Computed values

| crystal | space group | case | method | result |
|---|---|---|---|---|
| C14H13CoNO7 | P-1 | - | r2SCAN+rVV10 | E_VBM − E_VBM(opposite spin) 0.84 eV; energy of the other spin channel's band edge above the conduction band minimum 0.03 eV |
| Ge4SiC | I-4m2 | neutral Si interstitial, 30-atom cell | MVS | density of electronic states g(E) within roughly 0.4 eV on either side of the Fermi level 0.031 states/eV per atom |
| hauerite (MnS2) | Pa-3 | - | r2SCAN | total magnetic moment per atom 0.0 Bohr magnetons per atom |
| Ag2ZnSiS4 | Pc | (011) facet, half a layer of Ag termination above S and, on the other side, half a layer of Ag termination above Ag and S | r2SCAN | avg. surface energy γ_s 0.33 J/m^2; average tensile surface stress (τ_11 + τ_22)/2 0.1 N/m |